With DFT (PBEsol), we obtain for quartz (silica) [#154] a unit cell volume (Z = 3) of 115.8 Å³. Calculations on AlGa2LuO6 [#8] with DFT (r2SCAN) yield a volume of the unit cell of 227.6 Å³ and a number of atoms in the cell of 20. Calculations on RuIrScB2 [#119] with DFT (PBEsol) yield a volume of the conventional unit cell (Z = 2) of 119.9 Å³. Calculations on SiGe5O12 [P1] with MACE-MPA-0 (machine-learned potential) yield a cell volume V of 257.8 Å³ and a number of atoms in the cell of 18. With DFT (PBEsol), we obtain for NaSbSe2 [#166] a cell volume V (hexagonal axes, Z = 3) of 304.5 Å³ and a volume per atom of 25.37 Å³. Calculations on W2NbMoC2 [#6] with DFT (r2SCAN) yield a unit cell volume of 77.00 Å³, a number of atoms in the cell of 6 and a volume per atom of 12.83 Å³. With DFT (r2SCAN), we obtain for BiSn2Ga [#122] a unit cell volume (16 atoms) of 542.4 Å³. Calculations on arsenopyrite-type FeAsSe with DFT (r2SCAN) yield a volume of the conventional unit cell of 188.3 Å³, a number of atoms in the cell of 12 and a volume per atom of 15.69 Å³. With DFT (PBEsol), we obtain for TiSi2-type titanium digermanide a unit cell volume (Z = 8) of 372.1 Å³ and a volume per atom of 15.51 Å³. With B1WC, we obtain for Pb2Hg3ZnS6 [P3m1] a cell volume (12 atoms) of 321.6 Å³ and a volume per atom of 26.80 Å³. With r2SCAN+SOC, we obtain for RbIF [#139] a volume of the unit cell of 366.2 Å³, a number of formula units Z of 4 and a volume per atom of 30.52 Å³. With DFT (PBE), we obtain for AuCu2AsTe4 [P-42m] a cell volume of 230.3 Å³ and a number of formula units Z of 1.